C5H4NBr3 (C2/m, #12) by r²SCAN+rVV10 => distance to the convex hull 248 meV per atom, atomization energy per atom 4.43 eV per atom, crystal density 2.60 g cm⁻³
Nb2VO6 (P4_2/mnm, #136) by r²SCAN => distance to the convex hull 0.0 meV per atom, atomization energy per atom 6.67 eV per atom, crystal density 5.37 g cm⁻³
KSn2Br5 (I4/mcm) by r²SCAN+rVV10 => distance to the convex hull 0.0 meV per atom, atomization energy per atom 3.05 eV per atom, crystal density 4.56 g cm⁻³, formation energy with SOC -1.134 eV per atom
Cs2TcCl2F4 (C2/m, #12) by r²SCAN+rVV10 => distance to the convex hull 53 meV per atom, atomization energy per atom 4.09 eV per atom, crystal density 4.20 g cm⁻³
K3Bi (P6_3cm, #185) by r²SCAN+rVV10 => distance to the convex hull 0.0 meV per atom, atomization energy per atom 1.84 eV per atom, crystal density 3.08 g cm⁻³, formation energy with SOC -0.500 eV per atom [experimental value: K3Bi (P63/mmc): formation enthalpy = -226.5 kJ/mol; K3Bi (hexagonal, P63/mmc): density = 2.98 g/cm³ (calculated density)]
Cs3ScNp2Se6 (C2/m) by r²SCAN+rVV10 => distance to the convex hull 14 meV per atom, atomization energy per atom 4.53 eV per atom, crystal density 5.98 g cm⁻³, formation energy with SOC -1.777 eV per atom
delafossite PrCuO2 by r²SCAN (remark: 4f levels left out) => distance to the convex hull 35 meV per atom, crystal density 5.55 g cm⁻³
Cu3(SeO3)2F2 (C2/m, #12) by r²SCAN+U+rVV10 => distance to the convex hull 68 meV per atom, crystal density 4.72 g cm⁻³
C14H18Cl2N2O2Ti (Cc, #9) by r²SCAN+rVV10 => distance to the convex hull 195 meV per atom, atomization energy per atom 4.80 eV per atom, crystal density 1.51 g cm⁻³
K4CuAuSb2 (C2/m) by r²SCAN+rVV10 => distance to the convex hull 18 meV per atom, atomization energy per atom 2.64 eV per atom, crystal density 4.27 g cm⁻³, formation energy with SOC -0.487 eV per atom
SrSnSe2 (R-3m, #166) by r²SCAN+rVV10 => distance to the convex hull 75 meV per atom, atomization energy per atom 4.06 eV per atom, crystal density 5.20 g cm⁻³, formation energy with SOC -1.351 eV per atom
Na2AgHgCl5 (Cmc21) by r²SCAN+rVV10 => distance to the convex hull 46 meV per atom, atomization energy per atom 2.75 eV per atom, crystal density 4.07 g cm⁻³, formation energy with SOC -1.335 eV per atom
rock-salt AgBr by r²SCAN => distance to the convex hull 0.0 meV per atom, atomization energy per atom 2.56 eV per atom, crystal density 6.44 g cm⁻³ [experimental value: cohesive energy = 496.8 kJ/mol, or 2.5745 eV per atom (enthalpy of atomisation at 298.15 K), density = 6.473 g/cm³ (rock-salt)]
C10H22Cl4Se2Sn (C2/c, #15) by r²SCAN+rVV10 => distance to the convex hull 32 meV per atom, atomization energy per atom 3.96 eV per atom, crystal density 2.13 g cm⁻³, formation energy with SOC -0.301 eV per atom
Cs2NaCrBr6 (P-3m1, #164) by r²SCAN+U+rVV10 => distance to the convex hull 6 meV per atom, crystal density 4.20 g cm⁻³
TlCdInBr4 (P2_1/m, #11) by r²SCAN+rVV10 => distance to the convex hull 70 meV per atom, atomization energy per atom 2.63 eV per atom, crystal density 5.33 g cm⁻³, formation energy with SOC -0.850 eV per atom